Simulation summary

formula	symmetry	theory	result
LaZn2P2	P-3m1	r²SCAN	unit cell volume 100.2 Å³; number of atoms in the cell 5; volume per atom 20.05 Å³
Sr2CaAl	P4/mmm	MACE-MPA-0 (machine-learned potential)	unit cell volume 157.0 Å³; number of atoms in the cell 4; volume per atom 39.24 Å³
titanite-type CaSi2O5	C2/c	HSE06+D3	unit cell volume (32 atoms) 313.9 Å³
AlGaO3	R-3	PBE	unit cell volume (hexagonal axes) 282.5 Å³; number of atoms in the cell 30